Computed values

InHf2O5F (Imm2) / HSE06 / volume of the conventional unit cell (18 atoms): 201.1 Å³
Ti2GaN (P63/mmc) / r2SCAN / unit-cell volume: 103.1 Å³ / number of atoms in the cell: 8
YScSe (P4/nmm) / LDA / volume of the unit cell: 121.8 Å³ / number of atoms in the cell: 6
Sc2GaN3 (P-3m1) / LDA / unit cell volume: 62.00 Å³ / number of atoms in the cell: 6
LaScO3 (P-6m2) / LDA / unit-cell volume: 89.15 Å³ / number of atoms in the cell: 5
KGeNbO5 (P-1) / r2SCAN+rVV10 / conventional cell volume (Z = 4): 421.1 Å³ / volume per atom: 13.16 Å³
CuSi (P63/mmc) / LDA / volume of the unit cell: 65.10 Å³ / number of formula units Z: 2
Sn3GeSi3 (Cm) / PET-OMAD-S (machine-learned potential) / unit-cell volume: 727.4 Å³ / number of formula units Z: 4 / volume per atom: 25.98 Å³
MnRu2Al (R-3m) / CHGNet 0.3.0 (machine-learned potential) / unit cell volume (hexagonal axes): 160.3 Å³ / number of formula units Z: 3
Ga2SiO5 (Pnma) / MACE-MPA-0 (machine-learned potential) / cell volume: 374.6 Å³ / number of formula units Z: 4
Gd3MgCd12 (P-6m2) / PET-OMat-S (machine-learned potential) / unit cell volume (16 atoms): 386.2 Å³
quadruple perovskite LaMn7O12 (C2/m) / r2SCAN+U / volume of the unit cell: 420.4 Å³ / number of atoms in the cell: 40
ScTaPb2Ge2 (C2) / PET-OMAD-S (machine-learned potential) / cell volume: 242.6 Å³ / number of atoms in the cell: 12
Pb2CdSnTe4 (R3m) / r2SCAN / cell volume V (hexagonal axes, Z = 3): 778.7 Å³ / volume per atom: 32.44 Å³
TiAg (P4/nmm) / PBEsol / volume of the unit cell (Z = 2): 65.54 Å³ / volume per atom: 16.39 Å³
Al5O7(OH) (P63mc) / r2SCAN / volume of the conventional unit cell: 236.0 Å³ / number of formula units Z: 2
NaB6 (Cmmm) / r2SCAN / cell volume: 223.2 Å³ / number of formula units Z: 4
Ca2SeF2 (I4/mmm) / r2SCAN / unit cell volume: 174.8 Å³ / number of atoms in the cell: 10
MgAl2TiO6 (R-3) / revPBE / cell volume (hexagonal axes, 30 atoms): 311.6 Å³
Ta3MoW2Al2 (I4mm) / optB88-vdW / volume of the unit cell: 266.7 Å³ / number of atoms in the cell: 16
cubic perovskite BaPbO3 / r2SCAN+rVV10 / cell volume V: 78.15 Å³ / number of formula units Z: 1
galena (PbS) (Fm-3m) / rVV10 / cell volume V (Z = 4): 219.4 Å³ / volume per atom: 27.43 Å³
Ag3GaAl2 (Pmmn) / PBEsol / unit cell volume (12 atoms): 194.7 Å³
MgInCu4 (F-43m) / PET-OMat-S (machine-learned potential) / unit cell volume (24 atoms): 351.5 Å³